compound  symmetry  case  theory  remark  result
Sn2Ag5Sr  Immm  -  DFT-r2SCAN  -  absorption of a small sphere in water (400 to 700 nm) 27 μm²/μm³; absorption of a small sphere in water (700 to 1350 nm) 5.6 μm²/μm³
57.1In2O3-33.3Ga2O3-9.5SnO2 glass (mol%)  -  -  r2SCAN+rVV10  a learned potential made the glass; this method failed its lab check; its conductivities tend to be low  Allen-Feldman thermal conductivity (600 K) 0.901 W/(m K)
Si36.36N18.18O45.45 glass  -  fluorine at the nitrogen position (F_N)  DFT-HSE06  this method missed its lab check in oxides; a learned potential made the glass; HSE06 spreads holes too much in silica; only 3 of 6 sites gave a value  standard deviation over sites of the vertical level above valence band (charge -1 to 0) 1.61 eV
PdHfSi  P21/m  -  DFT-r2SCAN  -  electrons per atom (filled shells, Hf 5d) 3.1; band centre from the Fermi level (filled shells, Hf 5d) -2.93 eV; electrons per atom (filled shells, Pd 4d) 9.2; band centre from the Fermi level (filled shells, Pd 4d) -4.37 eV; electrons per atom (filled shells, Si 3p) 3.1; band centre from the Fermi level (filled shells, Si 3p) -3.80 eV
Au2ZrAl  Pmmn  (121) surface  DFT-r2SCAN  -  surface energy 1.34 J/m2
zinc-blende AlSb  -  -  r2SCAN and r2SCAN+rVV10  signs depend on the cell's orientation  electrons' part of the Pockels coefficient (r41) -2.45 pm/V
GaZn2PN4(001)  I-4  outermost layer Zn (out of ZnGa), subsurface 2 N and, on the other side, outermost layer Ga (out of ZnGa), subsurface 2 N  DFT-r2SCAN  -  mean surface energy 2.98 J/m²; mean tensile surface stress averaged over directions 0.1 N/m
KPO2F2  Pnma  electrons  HSE06 + SOC  -  highest power factor over relaxation time (300 K) 3.1 ×10¹⁰ W/(m K² s); highest power factor over relaxation time (600 K) 8.7 ×10¹⁰ W/(m K² s); highest power factor over relaxation time (900 K) 16 ×10¹⁰ W/(m K² s)
ordered CdSe0.5S0.5  I-42d  mobile electrons  HSE06 + SOC  -  Seebeck coefficient at 300 K (doping 1e+18 per cm³) -245 μV/K; Seebeck coefficient at 300 K (doping 1e+19 per cm³) -89 μV/K; Seebeck coefficient at 300 K (doping 1e+20 per cm³) -24 μV/K
Pt2W  Immm  -  DFT-r2SCAN  without LO-TO splitting  highest zone-center phonon 188 cm-1
Al6Cu3LiNi2Y6  P-6  -  DFT-PBEsol  -  volume 18.6 Å³/atom
Al4SnS7  Pmn21  at 300 K  DFT-r2SCAN  -  cubic forces at classical thermal displacements percent of harmonic 17; four phonon percent of heat carrying phonons scattering 8; tunnelling percent of conductivity 5
CaYPd2Ga2  P-3m1  -  DFT-r2SCAN  -  bulk modulus 73 GPa
Ni2PtS4  Imma  -  DFT-r2SCAN  -  states at Fermi level with spin-orbit coupling 0.35 per eV per atom; cohesive energy with spin-orbit coupling 4.19 eV/atom
ordered CuIn0.5Al0.5Se2  I-42m  -  DFT-r2SCAN  -  electrons per atom (filled shells, Cu 3d) 9.8; band centre from the valence band top (filled shells, Cu 3d) -1.71 eV; electrons per atom (filled shells, In 5s) 1.1; band centre from the valence band top (filled shells, In 5s) -6.67 eV; electrons per atom (filled shells, In 5p) 1.5; electrons per atom (filled shells, Al 3p) 1.6
NiCo2Fe  P4/mmm  -  DFT-r2SCAN  -  density 8.83 g/cm³; energy above competing phases 67 meV/atom; cohesive energy 4.73 eV/atom; states at Fermi level 0.71 per eV per atom
Ni4ErP2  P42/mnm  -  DFT-r2SCAN  -  electrons per atom (filled shells, Er 5d) 2.5; electrons per atom (filled shells, Ni 3d) 8.8; band centre from the Fermi level (filled shells, Ni 3d) -2.21 eV; electrons per atom (filled shells, P 3p) 3.8; band centre from the Fermi level (filled shells, P 3p) -5.11 eV
InNi2Sc6  Immm  -  DFT-r2SCAN  -  elastic constant (C11) 113 GPa; elastic constant (C12) 60.1 GPa; elastic constant (C13) 68.5 GPa; elastic constant (C22) 120 GPa; elastic constant (C23) 41.1 GPa; elastic constant (C33) 121 GPa
Ba2PtBi3  Fmmm  -  r2SCAN+rVV10  -  mean interband ε2 from 800 to 2500 nm 16
glassy Fe72Co18B10  -  -  DFT-r2SCAN  a learned potential made the glass  harmonic heat capacity (100 K) 0.237 J/(g K); harmonic heat capacity (150 K) 0.329 J/(g K); harmonic heat capacity (200 K) 0.380 J/(g K); harmonic heat capacity (250 K) 0.409 J/(g K); harmonic heat capacity (300 K) 0.428 J/(g K); harmonic heat capacity (400 K) 0.449 J/(g K)
KNaPuCl6  P-31c  -  r2SCAN+U  -  magnetisation 0.16 T
IrCaF6  R-3  -  DFT-r2SCAN  -  elastic constant (C11) 25.2 GPa; elastic constant (C12) -0.7 GPa; elastic constant (C13) 15.7 GPa; elastic constant (C33) 46.2 GPa; elastic constant (C44) 26.3 GPa; elastic constant (C14) -12.8 GPa
ZnPd3Ba2  Pmm2  -  DFT-r2SCAN  -  unscreened plasma energy of free electrons 3.76 eV; least unscreened plasma energy over polarisations 2.64 eV; lowest plasmon 6.40 eV; sunlight absorbed by an opaque piece 53 %; daylight through a 10 nm film 34 %; width of hyperbolic range 0.00 eV
Sr2Mg(BO3)2  C2/m  electrons  r2SCAN + SOC  -  highest power factor over relaxation time (with a coefficient of at least 100 microvolt per K, 600 K) 10 ×10¹⁰ W/(m K² s)
W2O3I4  C2/m  -  r2SCAN+D4  -  volume 26.0 Å³/atom
LaCoRuO6  P312  -  r2SCAN+U  -  interband ε2 (0.5 eV) 3.6; interband ε2 (0.75 eV) 2.6; interband ε2 (1 eV) 3.9; interband ε2 (1.25 eV) 1.1; interband ε2 (1.5 eV) 1.2; interband ε2 (2 eV) 8.4
A15 PtV3(110)  Pm-3n  outermost layer V, subsurface V and Pt  DFT-r2SCAN  -  work function 3.98 eV
HfMo electrode on amorphous HfO2  -  -  DFT-r2SCAN  a learned potential made the glass; this method failed a lab check: effective work function on HfO₂  effective work function 3.50 eV
AuCuPdMg  Pmmm  -  DFT-r2SCAN  -  interband ε2 (3 eV) 9.5; interband ε2 (5 eV) 4.9
Sr2SiSe2S2  P21/m  hole carriers  HSE06 + SOC  -  highest power factor over relaxation time (300 K) 20 ×10¹⁰ W/(m K² s); highest power factor over relaxation time (600 K) 40 ×10¹⁰ W/(m K² s); highest power factor over relaxation time (900 K) 55 ×10¹⁰ W/(m K² s)
AsO2  Pnma  free-standing 2D crystal, 2 layers  rev-vdW-DF2  -  cleavage energy 0.86 J/m2
Ir3RuCa2Si4  P-4m2  193Ir Mössbauer parameters  DFT-r2SCAN  -  mean isomer shift against Ir metal 1.13 mm/s